Simulation summary

Rh2La7Te2 (Cm, #8)
functional: r2SCAN meta-GGA
total spin magnetization with SOC: 0.23 μB per formula unit

La6AuGe2 (Immm)
functional: r2SCAN meta-GGA
total spin magnetization with SOC: 0.35 μB per formula unit

SnLa4CSb (Cmcm, #63)
functional: r2SCAN meta-GGA
total spin magnetization with SOC: 0.37 μB per formula unit

Cd3NaFr4F12 (Im-3m, #229)
functional: r2SCAN meta-GGA
total spin magnetization with SOC: 0.99 μB per formula unit

Tl2Cs5Br12 (P-1, #2)
functional: r2SCAN+rVV10
total spin magnetization with SOC: 0.99 μB per formula unit

Sn6Ir7Ti4 (Im-3m, #229)
functional: r2SCAN meta-GGA
total spin magnetization with SOC: 0.97 μB per formula unit

Au2Cs6I2Br (C2/m, #12)
functional: r2SCAN+rVV10
total spin magnetization with SOC: 0.99 μB per formula unit

BaBiNpO2 (P1)
functional: r2SCAN+rVV10
total spin magnetization with SOC: 3.12 μB per formula unit

Th7Te12 (P-6, #174)
functional: r2SCAN+rVV10
total spin magnetization with SOC: 0.28 μB per formula unit